Computed values

| Compound | Space group | Functional | Result |
|---|---|---|---|
| BaVS3 | Cmc21 | r2SCAN+rVV10 | transport spin polarization for the optimal current direction 0.0 %; maximum altermagnetic splitting ΔE_max 0.00 eV; mean altermagnetic spin-splitting energy ⟨ΔE⟩ 0.000 eV; E(lowest non-altermagnetic order) − E(lowest altermagnetic order) -22.2 meV per magnetic atom |
| Rb2CoO3 | Cmcm, #63 | r2SCAN | transport spin polarization for the optimal current direction 0.0 %; maximum altermagnetic splitting ΔE_max 0.00 eV; mean altermagnetic spin-splitting energy ⟨ΔE⟩ 0.000 eV |
| LiOsO2F2 | P2/c | r2SCAN | transport spin polarization for the optimal current direction 0.0 %; maximum altermagnetic splitting ΔE_max 0.00 eV; mean altermagnetic spin-splitting energy ⟨ΔE⟩ 0.000 eV |
| Mn2GeO6 | P42/mnm, #136 | r2SCAN+U | transport spin polarization for the optimal current direction 0.0 %; maximum altermagnetic splitting ΔE_max 0.00 eV; mean altermagnetic spin-splitting energy ⟨ΔE⟩ 0.000 eV; E(lowest non-altermagnetic order) − E(lowest altermagnetic order) -3.7 meV per magnetic atom |
| DyCoO3 | Pnma | r2SCAN | transport spin polarization for the optimal current direction 0.0 %; maximum altermagnetic splitting ΔE_max 0.00 eV; mean altermagnetic spin-splitting energy ⟨ΔE⟩ 0.000 eV |
| Na2CrO3 | Cmc21, #36 | r2SCAN | transport spin polarization for the optimal current direction 0.0 %; maximum altermagnetic splitting ΔE_max 0.00 eV; mean altermagnetic spin-splitting energy ⟨ΔE⟩ 0.000 eV; E(lowest non-altermagnetic order) − E(lowest altermagnetic order) -55.8 meV per magnetic atom |
| MnRuO4 | P21/c, #14 | r2SCAN+U | transport spin polarization for the optimal current direction 0.0 %; maximum altermagnetic splitting ΔE_max 0.00 eV; mean altermagnetic spin-splitting energy ⟨ΔE⟩ 0.000 eV; E(lowest non-altermagnetic order) − E(lowest altermagnetic order) -2.1 meV per magnetic atom |
| CsBa2Cr2F11 | I4/mmm | r2SCAN+U | transport spin polarization for the optimal current direction 0.0 %; maximum altermagnetic splitting ΔE_max 0.00 eV; mean altermagnetic spin-splitting energy ⟨ΔE⟩ 0.000 eV |
| LiFeF4 | Pbcn, #60 | r2SCAN+U | transport spin polarization for the optimal current direction 0.0 %; maximum altermagnetic splitting ΔE_max 0.00 eV; mean altermagnetic spin-splitting energy ⟨ΔE⟩ 0.000 eV; E(lowest non-altermagnetic order) − E(lowest altermagnetic order) -0.2 meV per magnetic atom |
| CdCl2-type NiCl2 | R-3m | r2SCAN+U+rVV10 | transport spin polarization for the optimal current direction 0.0 %; maximum altermagnetic splitting ΔE_max 0.00 eV; mean altermagnetic spin-splitting energy ⟨ΔE⟩ 0.000 eV |
| SrOsSiO5 | C2/c, #15 | r2SCAN | transport spin polarization for the optimal current direction 0.0 %; maximum altermagnetic splitting ΔE_max 0.00 eV; mean altermagnetic spin-splitting energy ⟨ΔE⟩ 0.000 eV; E(lowest non-altermagnetic order) − E(lowest altermagnetic order) -1.3 meV per magnetic atom |
| Y2MnFeO6 | P21/c | r2SCAN | transport spin polarization for the optimal current direction 0.0 %; maximum altermagnetic splitting ΔE_max 0.00 eV; mean altermagnetic spin-splitting energy ⟨ΔE⟩ 0.000 eV; E(lowest non-altermagnetic order) − E(lowest altermagnetic order) -5.5 meV per magnetic atom |
| Na2MnH2O | R3m, #160 | r2SCAN | transport spin polarization for the optimal current direction 0.0 %; maximum altermagnetic splitting ΔE_max 0.00 eV; mean altermagnetic spin-splitting energy ⟨ΔE⟩ 0.000 eV |
| Ni5O8 | C2/c, #15 | r2SCAN+U | transport spin polarization for the optimal current direction 0.0 %; maximum altermagnetic splitting ΔE_max 0.00 eV; mean altermagnetic spin-splitting energy ⟨ΔE⟩ 0.000 eV; E(lowest non-altermagnetic order) − E(lowest altermagnetic order) -12.3 meV per magnetic atom |
| Na2CoTiO4 | Imma | r2SCAN | transport spin polarization for the optimal current direction 0.0 %; maximum altermagnetic splitting ΔE_max 0.00 eV; mean altermagnetic spin-splitting energy ⟨ΔE⟩ 0.000 eV; E(lowest non-altermagnetic order) − E(lowest altermagnetic order) -2.2 meV per magnetic atom |
| KV2H7 | Amm2, #38 | r2SCAN | transport spin polarization for the optimal current direction 0.0 %; maximum altermagnetic splitting ΔE_max 0.00 eV; mean altermagnetic spin-splitting energy ⟨ΔE⟩ 0.000 eV; E(lowest non-altermagnetic order) − E(lowest altermagnetic order) -1.4 meV per magnetic atom |
| CsCoF4 | P4/mmm, #123 | r2SCAN+U | transport spin polarization for the optimal current direction 0.0 %; maximum altermagnetic splitting ΔE_max 0.00 eV; mean altermagnetic spin-splitting energy ⟨ΔE⟩ 0.000 eV |
| CsCoF3 | R-3m, #166 | r2SCAN+U | transport spin polarization for the optimal current direction 0.0 %; maximum altermagnetic splitting ΔE_max 0.00 eV; mean altermagnetic spin-splitting energy ⟨ΔE⟩ 0.000 eV |
| Fe(OH)2F | C2221, #20 | r2SCAN | transport spin polarization for the optimal current direction 0.0 %; maximum altermagnetic splitting ΔE_max 0.00 eV; mean altermagnetic spin-splitting energy ⟨ΔE⟩ 0.000 eV; E(lowest non-altermagnetic order) − E(lowest altermagnetic order) -1.5 meV per magnetic atom |
| CsV2F6 | Imma, #74 | r2SCAN+U | transport spin polarization for the optimal current direction 0.0 %; maximum altermagnetic splitting ΔE_max 0.00 eV; mean altermagnetic spin-splitting energy ⟨ΔE⟩ 0.000 eV; E(lowest non-altermagnetic order) − E(lowest altermagnetic order) -32.6 meV per magnetic atom |
| LiAgFeF6 | Pc, #7 | r2SCAN | transport spin polarization for the optimal current direction 0.0 %; maximum altermagnetic splitting ΔE_max 0.00 eV; mean altermagnetic spin-splitting energy ⟨ΔE⟩ 0.000 eV; E(lowest non-altermagnetic order) − E(lowest altermagnetic order) -4.5 meV per magnetic atom |
| vanadium(IV) oxide | Pca21, #29 | r2SCAN+U | transport spin polarization for the optimal current direction 0.0 %; maximum altermagnetic splitting ΔE_max 0.00 eV; mean altermagnetic spin-splitting energy ⟨ΔE⟩ 0.000 eV; E(lowest non-altermagnetic order) − E(lowest altermagnetic order) -74.0 meV per magnetic atom |